formula	symmetry	functional	volume per atom [Å³/atom]
MgNiTi3SnO10	P2/m, monoclinic	HSE06	11.7
RbHg2F8	P-1, triclinic	r²SCAN	15.8